{"formula": "macedonite (PbTiO3)", "case": "iron at an interstitial site (Fe(i)), in the growth environment that most promotes this defect", "xc": "r²SCAN with HSE06 band edges", "remark": "further charges may be stable", "formation energy (EF = Eg/2) [eV]": 1.25}
{"formula": "monoclinic Ca2IrZn2", "sg": "C2/m", "xc": "DFT (r2SCAN)", "G [GPa]": 21.1, "Young's modulus [GPa]": 55.5, "Poisson's ratio": 0.31, "theoretical density [g/cm^3]": 5.98, "bulk modulus B [GPa]": 49.2, "elastic anisotropy index Aᵁ": 0.75}
{"formula": "In0.625Al0.375P/In0.5625Al0.0625Ga0.375P on AlAs0.625Sb0.375(001)", "xc": "HSE06 + SOC", "conduction band offset of In0.5625Al0.0625Ga0.375P with respect to In0.625Al0.375P [eV]": -0.297, "valence band offset of In0.625Al0.375P with respect to In0.5625Al0.0625Ga0.375P [eV]": -0.193, "calculated Eg(In0.625Al0.375P) [eV]": 2.008, "calculated Eg(In0.5625Al0.0625Ga0.375P) [eV]": 1.518}
{"formula": "Fe(110)/SrO-terminated SrTiO3(001) (cubic perovskite type) stack", "xc": "r²SCAN+rVV10", "remark": "this method failed a lab check: a work of adhesion's change between two substrates", "work of separation (WoS) [J m-2]": 1.13, "adhesion energy Wad (capped at twice the metal's surface energy) [J m-2]": 1.13, "contact angle [deg]": 127}
{"formula": "CsLiBe2I3BrCl2", "sg": "P1", "xc": "GW (G0W0@r²SCAN)", "calculated energy band gap [eV]": 6.71}
{"formula": "monoclinic Ag2Ga2S3Te", "sg": "C2", "case": "under biaxial strain of -3% in the (001) plane", "xc": "DD-RSH-CAM", "calculated lowest direct band-gap energy E_dir [eV]": 2.406}
{"formula": "tetragonal Rh2PdZn4", "sg": "I4/mmm", "xc": "DFT (r2SCAN)", "V/N [Å^3/atom]": 14.8}
{"formula": "SrHf(PO4)2", "sg": "C2/c", "xc": "DFT (r2SCAN)", "mean Sr Bader volume [Å3]": 18.0, "mean Hf Bader volume [Å3]": 9.9, "mean P Bader volume [Å3]": 2.8, "mean O Bader volume [Å3]": 16.4}
{"formula": "C5H10F2N2", "sg": "C2/c", "xc": "r²SCAN+rVV10", "energy above the ground-state hull [meV per atom]": 262, "E_coh [eV per atom]": 4.24, "theoretical density [g/cm^3]": 1.48}
{"formula": "amorphous Ge0.7Zr0.3O2 on monolayer WS2", "xc": "DFT (r2SCAN)", "remark": "a learned potential made the glass; this method failed its lab check", "gate insulator density ρ_ins [g/cm^3]": 3.943, "relative permittivity of the insulating film at optical frequencies": 2.972}
{"formula": "monoclinic Ca3Ga2N4", "sg": "C2/c", "xc": "DFT (r2SCAN)", "calculated direct band gap [eV]": 2.56}
{"formula": "orthorhombic PbSn3Te4", "sg": "Cmmm", "case": "conduction-band electrons", "xc": "r²SCAN + SOC", "remark": "The undoped crystal's own electrons and holes change the coefficient by 10 μV/K or more up to 10¹⁹ per cm³ at 300 K, up to 10¹⁹ at 600 K and up to 10²⁰ at 900 K, and the second set's often at heavier doping and lower temperature too. Those values, of which some even have their sign reversed, hang on the gap, and on giving electrons and holes the same relaxation time. r2SCAN usually makes a gap too narrow. HSE06 gives these bands a gap of 0.05 eV", "Seebeck coefficient at 300 K and a carrier concentration of 1e+18 cm⁻³ [μV K⁻¹]": -16, "Seebeck coefficient at 300 K and a carrier concentration of 1e+19 cm⁻³ [μV K⁻¹]": -120, "Seebeck coefficient at 300 K and a carrier concentration of 1e+20 cm⁻³ [μV K⁻¹]": -77, "Seebeck coefficient at 300 K and a carrier concentration of 1e+21 cm⁻³ [μV K⁻¹]": -49}
{"formula": "triclinic Ag4C2S5O", "sg": "P1", "xc": "DFT-PBEsol", "remark": "doubtful", "average high-frequency dielectric constant": 7.617, "directionally averaged long-wavelength refractive index": 2.760}
{"formula": "monoclinic SrPbCdO2Cl2", "sg": "Cm", "xc": "DFT (r2SCAN)", "number of 2p electrons per oxygen atom in filled states": 5.2, "band center ε_2p − E_VBM of occupied O states [eV]": -1.83, "number of 3p electrons per chlorine atom in filled states": 5.7, "band center ε_3p − E_VBM of occupied Cl states [eV]": -2.61}
{"formula": "Sn0.242Ti0.758Se2", "sg": "P-3m1", "case": "random alloy", "xc": "r²SCAN+rVV10", "formation energy per atom [eV per atom]": -1.06}
{"formula": "orthorhombic SrCeS3", "sg": "Pnma", "xc": "DFT (r2SCAN)", "energy above the ground-state hull [meV per atom]": 20, "E_coh [eV per atom]": 5.13, "theoretical density [g/cm^3]": 4.36}
{"formula": "monoclinic Na3Nd2ErS6", "sg": "C2/m", "xc": "DFT (r2SCAN)", "remark": "4f levels left out", "energy above the ground-state hull [meV per atom]": 6, "theoretical density [g/cm^3]": 4.19}
{"formula": "hexagonal CsGaSiO4", "sg": "P63", "xc": "DFT (r2SCAN)", "bulk modulus B [GPa]": 71}
{"formula": "Sm2O2Se", "sg": "P-3m1", "case": "(10-10) surface, ending in half a plane of Se over SmO, from the bulk band edges", "xc": "DFT (r2SCAN)", "remark": "4f levels left out", "surface EA [eV]": 3.25}
{"formula": "YCoB5O10", "sg": "P21/c", "xc": "r²SCAN+U", "Weiss constant θ [K]": 5.1}
{"formula": "orthorhombic TiNb5Mn6", "sg": "Immm", "xc": "DFT (r2SCAN)", "nearest-neighbour bond length d(Nb–Mn) [Å]": 2.60, "nearest-neighbour bond length d(Ti–Mn) [Å]": 2.63}
{"formula": "TlPd2Se3", "sg": "P-3m1", "case": "(0001) surface, ending in Tl over 3 Se, from the bulk band edges", "xc": "DFT (r2SCAN)", "surface EA [eV]": 4.45}
{"formula": "trigonal YCu3S3", "sg": "P-31m", "case": "free holes", "xc": "r²SCAN + SOC", "(PF/τ)_max (300 K) [×10¹⁰ W/(m K² s)]": 13, "(PF/τ)_max (600 K) [×10¹⁰ W/(m K² s)]": 34, "(PF/τ)_max (900 K) [×10¹⁰ W/(m K² s)]": 49}
{"formula": "BiMgO3", "sg": "Pnma", "xc": "HSE06 + SOC", "relaxation-time-normalized electrical conductivity of the undoped crystal parallel to the c axis at 300 K [×10¹⁸ per Ω m s]": 3.6, "relaxation-time-normalized electrical conductivity of the undoped crystal parallel to the c axis at 600 K [×10¹⁸ per Ω m s]": 6.8, "relaxation-time-normalized electrical conductivity of the undoped crystal parallel to the c axis at 900 K [×10¹⁸ per Ω m s]": 11}